Simulation summary

Q: What does r2SCAN meta-GGA give for Zr3FeCo8 (space group R3m)?
A: The cell volume per atom is 13.4 Å³ per atom.

Task: estimate the DFT (PBEsol) result for a neutral N vacancy (next to 2 Ge, 1 Hf and 1 Si) in HfGe3Si2N8 (space group R3m) (28-atom cell).
Answer: calculated largest energy gap near the Fermi level 0.490 eV and calculated HOMO-LUMO gap 0.000 eV

Q: What does HSE06 hybrid DFT give for Ba2AuAs (space group Fm-3m)?
A: The calculated lowest direct bandgap is 1.23 eV, the calculated fundamental gap including spin–orbit effects is 0.86 eV and the calculated min. direct gap (incl. SOC) is 1.16 eV.

Q: What does r2SCAN meta-GGA give for Y6CO3N2 (space group C2/m)?
A: The C46 is 6.3 GPa.

Task: estimate the DFT (PBEsol) result for PtCu2Al (space group P4/mmm) (constrained to the NiCu2Al lattice).
Answer: D(E) averaged from about 0.2 eV below to about 0.2 eV above EF 0.371 states/eV per atom and average Fermi velocity 6.540 10⁵ m/s

Q: What does r²SCAN+rVV10 give for K3Np2PuTe6 (space group C2/m)?
A: The μ0M is 0.34 T.

Q: What does r²SCAN+rVV10 with HSE06 band edges give for a film of Sb(01-15) (R-3m) on Zn2V2O7(110) (C2/m) (remark: this method failed a lab check: a barrier's change between two metals on one substrate)?
A: The Schottky barrier to the conduction band is 0.39 eV and the Schottky barrier to the valence band is 3.06 eV.

Task: estimate the Boltzmann equation in r²SCAN+D4 result for PtGa2V2Te7 (space group P3m1) (temperature: 300) (remark: without scattering by spins).
Answer: r2SCAN BTE lattice thermal conductivity at room temperature, averaged over x, y and z 10.51 W/m·K, lattice thermal conductivity along the least conductive direction at room temperature (BTE, r2SCAN) 0.87 W/m·K and lattice thermal conductivity anisotropy κ_max/κ_min at room temperature (dispersion-corrected r2SCAN) 17.7

Q: What does r2SCAN meta-GGA give for Sb substituting for Te (site 1 of 4) in Cd6HgSe3Te4 (space group Imm2) (1 in 8)?
A: The calculated HOMO-LUMO gap is 0.000 eV.

Task: estimate the r2SCAN meta-GGA result for NiPd2Pt2 (space group R-3m).
Answer: closest Ni–Pt contact distance 2.60 Å and shortest Pd–Pd bond length 2.74 Å

Q: What does r²SCAN + SOC give for ordered Cs3OBr0.5Cl0.5 (space group R3)?
A: The hole-band spin splitting is 10 meV, the spin-splitting parameter α of the valence band is 0.13 eV Å and the spin-splitting energy ΔE (CB) is 0.00 meV.

Q: What does PBEsol, with HSE06's band energies give for MgCd2S3 (space group Cmc21)?
A: The momentum relaxation time τm for holes is 16 fs, the hole mobility along the highest-mobility axis (full matrix elements) is 19 cm2/V·s, the abs(S) at nh = 10¹⁸ cm⁻³ (same model) is 550 μV K⁻¹, the hole density-of-states effective mass (HSE06 bands) is 1.81 m₀, the μ(m*_DOS/m0)^(3/2) for electrons is 28 cm2/V·s and the μ(m*_DOS/m0)^(3/2) for holes is 43 cm2/V·s.